Simulation summary

[DFT (PBEsol)] ScTa2Zn6 (space group P6/mmm): unit cell volume = 137.3 Å³, number of formula units Z = 1, volume per atom = 15.25 Å³